{"formula": "CaGd₂O₄", "sg": "Fd-3m, cubic", "xc": "r²SCAN", "isochoric heat capacity (50 K) [J/(mol K)]": 25.9, "isochoric heat capacity (100 K) [J/(mol K)]": 66.5, "isochoric heat capacity (200 K) [J/(mol K)]": 123.2, "isochoric heat capacity (298 K) [J/(mol K)]": 147.0, "isochoric heat capacity (600 K) [J/(mol K)]": 166.6, "isochoric heat capacity (1000 K) [J/(mol K)]": 171.5}